DFT results

r2SCAN+rVV10 gives Ba₂RhP in R3m, no. 160 an exfoliation energy of 36.6 meV/Å², an exfoliation energy of 144 meV/atom, a layer states at Fermi level of 0.38 per eV per atom, a layer work function of 2.90 eV and a layer net moment of 0.53 μB per formula unit.